DFT results

We ran r2SCAN on SrAg2SiS4 (space group I222, no. 23) and found that its strongest infrared line is 505 cm-1, its strongest infrared line's intensity is 616 km/mol, its total infrared intensity is 2623 km/mol and its highest polar longitudinal frequency is 537 cm-1.
When the (001) surface of HfZr2N (space group Cmc21) (ending in N over HfZr and, on the other side, ending in Zr over HfZr) is calculated with r2SCAN, the mean surface energy is 2.23 J/m² and the mean tensile surface stress averaged over directions is 1.0 N/m.
When MnPd3In (space group C2/c, no. 15) is calculated with r2SCAN, the states at the Fermi level per eV per atom of its element (Mn 3d) is 0.23, the states at the Fermi level per eV per atom of its element (Pd 4d) is 0.19, the states at the Fermi level per eV per atom of its element (In 5s) is 0.090 and the states at the Fermi level per eV per atom of its element (In 5p) is 0.42.
We ran r2SCAN+U on MgZnV4O10 (space group Amm2, no. 38) and found that its Curie Weiss temperature is 14 K.
When MgGaN (space group P4/nmm) (at 300 K) is calculated with r2SCAN (remark: metallic, and in good metals electrons carry most of the heat; the lattice part leaves out scattering by electrons, so may be too high), the lattice thermal conductivity (a) is 10 W/(m K), the lattice thermal conductivity (b) is 10 W/(m K) and the lattice thermal conductivity (c) is 8.3 W/(m K).
We ran WC on orthorhombic TiPd martensite (uniaxial strain ∥ [001]: +1%) and found that its density of states within about 0.2 eV of the Fermi level is 1.151 states/eV per atom and its mean Fermi velocity is 2.969 10⁵ m/s.
When Sr2ZnN2 (space group I4/mmm, no. 139) is calculated with HSE06 + spin-orbit coupling, the undoped Seebeck coefficient with scattering by density of states (900 K) is -837 μV/K.
When CaLaPt2Ni6B2 (space group P6/mmm, no. 191) ((0001)-plane biaxial strain: +1%) is calculated with PBEsol, the density of states within about 0.4 eV of the Fermi level is 0.469 states/eV per atom, the energy relative to the unstrained cell is 2.541 meV/atom and the mean in-plane stress, positive in tension is 3.057 GPa.
We ran HSE06 on Tl3TeO3F3 (space group R3m, no. 160) and found that its computed least direct gap is 4.09 eV, its computed band gap with spin-orbit coupling is 3.91 eV and its computed least direct gap with spin-orbit coupling is 4.02 eV.
We ran r2SCAN + spin-orbit coupling on mobile electrons in ZnSiAsP (space group I212121, no. 24) and found that its highest power factor over relaxation time (300 K) is 7.2 ×10¹⁰ W/(m K² s), its highest power factor over relaxation time (600 K) is 22 ×10¹⁰ W/(m K² s) and its highest power factor over relaxation time (900 K) is 48 ×10¹⁰ W/(m K² s).
When Pt5AlGe (space group P4/mmm, no. 123) is calculated with r2SCAN (remark: metallic, and in good metals electrons carry most of the heat), the bulk over shear modulus is 2.61, the longitudinal sound speed is 4.52 km/s, the transverse sound speed is 2.28 km/s, the mean sound speed is 2.55 km/s, the Debye temperature is 305 K and the minimum lattice thermal conductivity is 0.81 W/(m K).
When ScBi3Sb2S9 (space group P3m1, no. 156) is calculated with MACE-MPA-0+D3(BJ) (machine-learned potential), the lowest optical phonon at the zone centre (negative if imaginary) is 14.54 cm⁻¹.